Computed values

K2HfTeO6 (space group Fm-3m)
functional: r²SCAN+rVV10
calculated density: 6.26 g cm⁻³
E_hull (compound itself excluded from the hull): -76 meV atom⁻¹
E_coh: 5.17 eV atom⁻¹

ScGaAlN3 (space group I4mm), +1.5% shear strain between [110] and [001]
functional: LDA
remark: doubtful
conduction-band effective mass: 0.24 m_0

CaNb2O6 (space group Aea2)
functional: r²SCAN+rVV10
net spin moment: 0.00 μB/atom

Cd3HgS2Se2 (space group Pmm2), +0.75% biaxial strain in the (100) plane
functional: PBEsol
strain-induced change in total energy: 0.667 meV atom⁻¹
average in-plane normal stress (+ tensile, − compressive): 0.620 GPa

stannite Cu2CoGeS4
functional: a test of r²SCAN's magnetic order (no splitting calculated)
HSE06 mean altermagnetic band splitting: 0.000 eV

Ba2AlNbO6 (space group R-3m)
functional: r2SCAN
net spin moment: 0.00 μB/atom

Pb3(BO3)2 (space group R-3c)
functional: r²SCAN, of the electrons alone, at long wavelengths
refraction index: 2.190
refractive index anisotropy (Δn): 0.268

La3Ge2Br3 (space group C2/m)
functional: r2SCAN
formation energy per atom: -1.64 eV atom⁻¹